First-principles data

- TlIn4Cl2Br3 (space group C2/m, No. 12): PET-MAD-S 1.6 (machine-learned potential) θ_D from the mean sound velocity 97.93 K
- ordered Ga2.5Al0.5NAs2 (space group Cm, No. 8): PET-OMAD-S (machine-learned potential) θ_D from the mean sound velocity 371.0 K
- ordered In0.25Ga0.5Al0.25As (space group I-4, No. 82): PBEsol θ_D from the mean sound velocity 311.9 K
- Ca2ZnO3 (space group Immm, No. 71): HSE06 θ_D from the mean sound velocity 468.1 K
- MgTiBr6 (space group R-3, No. 148): r²SCAN θ_D from the mean sound velocity 232.2 K
- ordered HgSn0.5Ge0.5AsP (space group C2, No. 5), m/n superlattice, m = 1, n = 1: MACE-MPA-0 (machine-learned potential) θ_D from the mean sound velocity 161.2 K
- Zn2HfSiO6 (space group R3, No. 146): HISS θ_D from the mean sound velocity 625.8 K
- Mg4GeSe5 (space group I4/m, No. 87): PET-OMAD-S (machine-learned potential) θ_D from the mean sound velocity 353.4 K
- ZnVO3 (space group P-1, No. 2): PBEsol θ_D from the mean sound velocity 346.6 K
- HfNbCN (space group P4/mmm, No. 123): r²SCAN θ_D from the mean sound velocity 609.7 K
- Ag2GeSSe2 (space group Cmc21, No. 36): PBEsol θ_D from the mean sound velocity 190.5 K
- Cd2SiGeN4 (space group I-4), 1 + 1 superlattice: PET-OMAD-S (machine-learned potential) θ_D from the mean sound velocity 485.9 K